{"compound": "clinopyroxene NaFeGe2O6", "method": "r²SCAN+U", "elastic constant (C11) [GPa]": 175, "elastic constant (C12) [GPa]": 61.5, "elastic constant (C13) [GPa]": 52.1, "elastic constant (C22) [GPa]": 153, "elastic constant (C23) [GPa]": 55.8, "elastic constant (C33) [GPa]": 201}
{"compound": "Y2Fe2Sn2C", "space_group": "C2/m", "method": "r2SCAN", "elastic constant (C44) [GPa]": 73.5, "elastic constant (C55) [GPa]": 50.2, "elastic constant (C66) [GPa]": 43.7, "elastic constant (C15) [GPa]": 10.4, "elastic constant (C25) [GPa]": 2.8, "elastic constant (C35) [GPa]": -1.1}